Computed values

DFT-PBEsol run on ordered Sn0.5625Si0.4375 (Cmm2, No. 35) finished: unit-cell volume (32 atoms) = 884.7 Å³
r2SCAN+rVV10 run on NaAsTe2 (C2, No. 5) finished: volume of the conventional unit cell = 481.0 Å³, number of formula units Z = 4
DFT (r2SCAN) run on Sn2Ag3Cu3Sb2 (Pm, No. 6) finished: unit cell volume = 195.6 Å³, number of formula units Z = 1
DFT-PBE run on InB2AlN4 (P3m1, No. 156) finished: unit-cell volume = 151.0 Å³, number of formula units Z = 2
DFT (r2SCAN) run on Zr3Si5 (P-62m, No. 189) finished: volume of the unit cell (Z = 1) = 133.5 Å³
hybrid DFT (HSE06) run on AlPO4-31 (R-3, No. 148) finished: conventional cell volume (hexagonal axes, Z = 18) = 1946 Å³
r2SCAN+rVV10 run on Bi2Ge2S5 (P21/m) finished: unit cell volume = 407.0 Å³, number of atoms in the cell = 18
DFT (r2SCAN) run on Al2CuSe3I (Cm, No. 8) finished: unit cell volume = 355.5 Å³, number of formula units Z = 2